Simulation summary

Compound	Space group	System	Functional	Remark	Result	observed
GdPdSn	P-62m	-	DFT (PBEsol)	-	bulk modulus 102 GPa	-
HgC₄N₃H₅Cl₂	P2₁/m, #11	-	r2SCAN+rVV10	-	mean electron effective mass 1.10 electron masses	-
CaO3	Aea2	neutral Ca vacancy, Ca-rich	r2SCAN meta-GGA	-	unrelaxed formation energy 9.15 eV; change of net moment 2 μB	-
8H-BaMnO₃	-	-	r2SCAN+U	-	vibrational free energy (50 K) 63 meV/atom; vibrational free energy (100 K) 61 meV/atom; vibrational free energy (200 K) 50 meV/atom; vibrational free energy (298 K) 32 meV/atom; vibrational free energy (600 K) -59 meV/atom; vibrational free energy (1000 K) -237 meV/atom	-
YHBrI	P3̄m1, #164	-	MS0	doubtful: differences from other cells or methods may come from unequal k-meshes, smearings or other settings	hole mass (harmonic mean over directions) 1.051 m_e	-
Cu3TaSe2S2	Cmm2	-	r2SCAN meta-GGA	-	rms displacement along one axis at 298 K (Cu) 0.121 Å; rms displacement along one axis at 298 K (Ta) 0.079 Å; rms displacement along one axis at 298 K (Se) 0.100 Å; rms displacement along one axis at 298 K (S) 0.100 Å	-
PtS₂	R3̄m, #166	-	HSE06 hybrid DFT	-	calculated least direct gap 2.30 eV; calculated band gap with spin-orbit coupling 2.11 eV; calculated least direct gap with spin-orbit coupling 2.31 eV	PtS2 (P-3m1): band gap 0.95 eV
KRh₄In₅	P4/nmm, #129	-	r2SCAN+rVV10	-	volume 22.6 Å³ per atom	-
LuAgO2	P63/mmc	-	HSE06 hybrid DFT	-	bulk modulus 119 GPa	-
CdHgS2	I-42d	-	DFT (PBEsol)	-	volume 25.2 Å³ per atom	-
CsGdO₂	R3̄m, #166	-	r2SCAN meta-GGA	-	mean spins with what they induce (Gd) 7 μB	-
Pb3Bi2Te2Se4	R-3m	-	HSE06+D3	-	calculated least direct gap 0.50 eV; density 8.35 g/cm³; energy above competing phases 0 meV/atom	-